Simulation summary

[DFT (r2SCAN)] La4AuIn12 (Im-3m): volume of the conventional unit cell = 895.9 Å³, number of formula units Z = 2
[r2SCAN+U+rVV10] KSrFe2I8 (P1): unit cell volume (12 atoms) = 489.0 Å³, volume per atom = 40.75 Å³
[DFT (r2SCAN)] HfZrO4 (P4/nmm): unit cell volume (12 atoms) = 129.8 Å³, volume per atom = 10.81 Å³
[DFT-PBEsol] Cr3Ag2Se6Te (P-62m): volume of the unit cell (Z = 1) = 228.3 Å³, volume per atom = 19.02 Å³
[r2SCAN+rVV10] NiTa2Te3 (P2_1/m): volume of the unit cell = 293.6 Å³, number of atoms in the cell = 12
[r2SCAN+rVV10] Sc2AgO4H (R-3m): cell volume (hexagonal axes, 24 atoms) = 283.0 Å³
[DFT (LDA)] cubic PbTiO3 (Pm-3m): volume of the conventional unit cell = 58.84 Å³, number of atoms in the cell = 5
[DFT-PBEsol] MoO2-type TcO2: volume of the conventional unit cell = 124.9 Å³, number of formula units Z = 4, volume per atom = 10.41 Å³
[DFT (r2SCAN)] AgCo4Ti3 (R-3m): unit-cell volume (hexagonal axes) = 307.9 Å³, number of atoms in the cell = 24, volume per atom = 12.83 Å³
[Stillinger-Weber (force field)] Zn5S3Se2 (R3m): unit cell volume (hexagonal axes) = 632.8 Å³, number of formula units Z = 3
[B3PW91] LuSF (P4/nmm): conventional cell volume (Z = 2) = 93.38 Å³, volume per atom = 15.56 Å³
[DFT (LDA)] Ru3WSi4 (R3): unit cell volume (hexagonal axes, Z = 3) = 313.7 Å³
[DFT-PBEsol] Li2O (P4_2/mnm): unit-cell volume = 56.36 Å³, number of formula units Z = 2
[PET-OMAD-S (machine-learned potential)] VMoTa3C5 (R3m): volume of the unit cell (hexagonal axes, Z = 3) = 310.7 Å³, volume per atom = 10.36 Å³
[DFT (r2SCAN)] Cd2SrP2 (P-3m1): unit cell volume = 119.9 Å³, number of atoms in the cell = 5
[DFT (r2SCAN)] Cd2Pd2Sr2Ba (C2/c): cell volume (28 atoms) = 846.1 Å³
[AM05] orthorhombic PdS2 (Pbca): unit cell volume = 249.1 Å³, number of formula units Z = 4, volume per atom = 20.76 Å³
[PET-OMat (a learned potential that was trained on PBE), at its own relaxed structure and not DFT's] hexagonal GaPtMn (P6_3/mmc): cell volume V = 90.48 Å³, number of atoms in the cell = 6
[DFT (r2SCAN)] AgMgLa (P-62m): cell volume V = 236.4 Å³, number of atoms in the cell = 9
[DFT (r2SCAN)] Ag4NbHf3Ge8 (I4mm): unit-cell volume (Z = 2) = 559.9 Å³
[r2SCAN+U] CoF3 (P-1): cell volume = 180.5 Å³, number of formula units Z = 3
[DFT-PBE] rock-salt CdO: unit cell volume = 109.4 Å³, number of formula units Z = 4, volume per atom = 13.67 Å³
[DFT (r2SCAN)] Al5Pd3La2 (Ibam): unit cell volume (40 atoms) = 794.0 Å³
[DFT (r2SCAN)] V17S32 (C2/m): unit cell volume = 1773 Å³, number of formula units Z = 2, volume per atom = 18.09 Å³
[MACE-MPA-0 (machine-learned potential)] Ag2BaNb2O7 (I4/mmm): cell volume V = 357.3 Å³, number of formula units Z = 2, volume per atom = 14.89 Å³
[DFT (r2SCAN)] Pt3Co8 (C2/m): conventional cell volume (22 atoms) = 268.8 Å³, volume per atom = 12.22 Å³
[r2SCAN+D3(BJ)] BiSb3Se4Te2 (Pm): unit-cell volume = 294.4 Å³, number of atoms in the cell = 10
[SevenNet-0 (machine-learned potential)] AlFeMnMoV (R3m): unit cell volume (hexagonal axes) = 193.8 Å³, number of atoms in the cell = 15
[DFT-PBEsol] Cs3FeSe4 (I4/mmm) (remark: not the ground state): cell volume = 613.6 Å³, number of formula units Z = 2, volume per atom = 38.35 Å³
[MACE-MPA-0 (machine-learned potential)] SiO2 (Ama2): unit cell volume = 381.6 Å³, number of formula units Z = 8
[DFT (r2SCAN)] α-Y: cell volume (2 atoms) = 67.58 Å³
[mBEEF] AlInZr6 (Pm-3): unit-cell volume = 172.6 Å³, number of formula units Z = 1